DFT results

Nb₂LaFrO₇ (space group P4/mmm, no. 123)
functional: DFT-r2SCAN
in-plane (ab) hole effective mass: 2.1 m0

SnAlGaTa₅ (space group Fmmm, no. 69), 119Sn Mössbauer parameters
functional: DFT-r2SCAN
Sn Mössbauer shift δ (w.r.t. CaSnO₃ or SnO₂): 1.46 mm/s
Sn quadrupole splitting: -0.84 mm/s
principal EFG component V_zz at the Sn site: 9.80 ×10²¹ V/m²
η of the EFG at Sn: 0.44